{"formula": "Zn2HfO4", "sg": "Pnnm", "xc": "PET-MAD, harmonic, at constant volume, on a structure that the potential relaxed and DFT didn't", "lattice specific heat Cv at 298 K (harmonic phonons, ML potential) [J/(mol K)]": 137.2}
{"formula": "amorphous Hf33Al25La23Ti19 oxide", "xc": "r2SCAN+rVV10", "remark": "a learned potential made the glass", "vibrational entropy at 300 K [k_B per atom]": 2.35, "zero-point energy per atom [meV per atom]": 70.7}
{"formula": "CoNi7", "sg": "Fm-3m", "case": "-1.5% biaxial strain in the (001) plane", "xc": "PBEsol+DMFT", "γel [mJ/(mol K²)]": 168.48}
{"formula": "ScTiPbN", "sg": "P63mc", "xc": "PBEsol+DMFT", "γel [mJ/(mol K²)]": 5.960}
{"formula": "Ti4Al3", "sg": "P6/mmm", "case": "[1-100], [0001] shear strain component = +1.5%", "xc": "PBEsol+DMFT", "γel [mJ/(mol K²)]": 10.962}
{"formula": "FeSn2F6", "sg": "P-1", "xc": "r2SCAN+U+rVV10", "phonon entropy at 50 K [J/(mol K)]": 36.9, "phonon entropy at 100 K [J/(mol K)]": 98.1, "phonon entropy at 200 K [J/(mol K)]": 204.3, "phonon entropy at 298 K [J/(mol K)]": 281.7, "phonon entropy at 600 K [J/(mol K)]": 431.1, "phonon entropy at 1000 K [J/(mol K)]": 543.6}
{"formula": "La2Co3Ge", "sg": "R-3m", "xc": "PBEsol+DMFT", "γel [mJ/(mol K²)]": 15.000}
{"formula": "W3Mo5", "sg": "P4/mmm", "case": "on the lattice of W3Cr5", "xc": "PBEsol+DMFT", "γel [mJ/(mol K²)]": 9.176}
{"formula": "Y2Zr4In3N3", "sg": "C2/c", "xc": "r²SCAN", "E above hull [meV per atom]": 23, "cohesion energy [eV atom⁻¹]": 5.62, "N(EF) [per eV per atom]": 0.30, "bare Sommerfeld coefficient [mJ/(mol K²)]": 8.4, "calculated density [g/cc]": 6.93}
{"formula": "Sc12Cu6Ag", "sg": "Im-3", "xc": "r²SCAN", "E above hull [meV per atom]": 52, "cohesion energy [eV atom⁻¹]": 4.09, "N(EF) [per eV per atom]": 0.86, "bare Sommerfeld coefficient [mJ/(mol K²)]": 38.6, "calculated density [g/cc]": 4.55}
{"formula": "B2 CoAl", "sg": "Pm-3m", "case": "+4.5% shear strain between [001] and [110]", "xc": "PBEsol+DMFT", "γel [mJ/(mol K²)]": 2.146}
{"formula": "BiCuTe2", "sg": "P3m1", "xc": "r2SCAN+rVV10, harmonic", "upper-to-lower edge frequency ratio of the lowest phonon band gap (r2SCAN, 1 if no gap)": 1, "vibrational zero-point energy at the r²SCAN level [meV per atom]": 17.8, "r2SCAN phonon entropy Sph(298 K) [J/(mol K)]": 190.0, "observed": "BiCuTe2 (phase not stated): standard entropy 200 J/(mol K) (298 K, EMF)"}
{"formula": "Tb5CuBi3", "sg": "P-62m", "xc": "r2SCAN+rVV10", "E above hull [meV per atom]": 29, "N(EF) [per eV per atom]": 0.77, "bare Sommerfeld coefficient [mJ/(mol K²)]": 16.38, "calculated density [g/cc]": 10.42, "M_tot (excl. 4f) [μB per formula unit]": 0.00, "ΔEf with SOC [eV atom⁻¹]": -0.792}
{"formula": "defect pyrochlore RbFe2F6", "xc": "r2SCAN+U", "phonon entropy at 50 K [J/(mol K)]": 30.6, "phonon entropy at 100 K [J/(mol K)]": 85.5, "phonon entropy at 200 K [J/(mol K)]": 181.8, "phonon entropy at 298 K [J/(mol K)]": 254.7, "phonon entropy at 600 K [J/(mol K)]": 399.6, "phonon entropy at 1000 K [J/(mol K)]": 511.2}
{"formula": "MgRh2Al", "sg": "P4/mmm", "xc": "r²SCAN", "E above hull [meV per atom]": 15, "cohesion energy [eV atom⁻¹]": 4.92, "N(EF) [per eV per atom]": 0.29, "bare Sommerfeld coefficient [mJ/(mol K²)]": 2.76, "calculated density [g/cc]": 7.74}
{"formula": "ZrCoPt2", "case": "thin film exposing the (100) face, thickness ≈ 8 Å, indexed as {110} in the underlying tetragonal cell, Ir substituted for the outermost Co", "xc": "PBEsol+DMFT", "γel [mJ/(mol K²)]": 15.192}
{"formula": "Ti6Pd5Pt", "sg": "Immm", "xc": "r²SCAN", "E above hull [meV per atom]": 26, "cohesion energy [eV atom⁻¹]": 5.15, "N(EF) [per eV per atom]": 0.79, "bare Sommerfeld coefficient [mJ/(mol K²)]": 22.2, "calculated density [g/cc]": 9.10, "ΔEf with SOC [eV atom⁻¹]": -0.623}
{"formula": "non-crystalline Hf0.92Al0.08OxNy (N/(N+O) = 0.27)", "xc": "r2SCAN+rVV10", "remark": "a learned potential made the glass", "vibrational entropy at 300 K [k_B per atom]": 2.43, "zero-point energy per atom [meV per atom]": 69.1}
{"formula": "W2Mn3Si", "sg": "R-3m", "xc": "r²SCAN", "E above hull [meV per atom]": 50, "cohesion energy [eV atom⁻¹]": 5.19, "N(EF) [per eV per atom]": 0.56, "bare Sommerfeld coefficient [mJ/(mol K²)]": 7.98, "calculated density [g/cc]": 12.21, "ΔEf with SOC [eV atom⁻¹]": -0.131}
{"formula": "cubic perovskite CsMgF3", "xc": "r²SCAN", "heat capacity at 50 K and constant volume [J/(mol K)]": 20.5, "heat capacity at 100 K and constant volume [J/(mol K)]": 58.5, "heat capacity at 200 K and constant volume [J/(mol K)]": 99.0, "heat capacity at 298 K and constant volume [J/(mol K)]": 111.5, "heat capacity at 600 K and constant volume [J/(mol K)]": 121.5, "heat capacity at 1000 K and constant volume [J/(mol K)]": 123.5}
{"formula": "Y5Pt", "sg": "C2/m", "xc": "r²SCAN", "E above hull [meV per atom]": 99, "cohesion energy [eV atom⁻¹]": 4.79, "N(EF) [per eV per atom]": 0.74, "bare Sommerfeld coefficient [mJ/(mol K²)]": 10.44, "calculated density [g/cc]": 6.02, "ΔEf with SOC [eV atom⁻¹]": -0.397}
{"formula": "Ba8CaY3Cu12O24", "sg": "C2/m", "xc": "r2SCAN+U", "E above hull [meV per atom]": 7, "N(EF) [per eV per atom]": 0.27, "bare Sommerfeld coefficient [mJ/(mol K²)]": 30.2, "calculated density [g/cc]": 5.98}
{"formula": "Rb2MnBr4", "sg": "I4/mmm", "xc": "r2SCAN+U+rVV10", "phonon entropy at 50 K [J/(mol K)]": 83.3, "phonon entropy at 100 K [J/(mol K)]": 174.3, "phonon entropy at 200 K [J/(mol K)]": 285.6, "phonon entropy at 298 K [J/(mol K)]": 353.5, "phonon entropy at 600 K [J/(mol K)]": 473.9, "phonon entropy at 1000 K [J/(mol K)]": 562.8}
{"formula": "NaNiPuSe3", "sg": "Cmcm", "xc": "r²SCAN", "E above hull [meV per atom]": 72, "cohesion energy [eV atom⁻¹]": 4.00, "N(EF) [per eV per atom]": 0.62, "bare Sommerfeld coefficient [mJ/(mol K²)]": 8.82, "calculated density [g/cc]": 6.40, "ΔEf with SOC [eV atom⁻¹]": -1.244}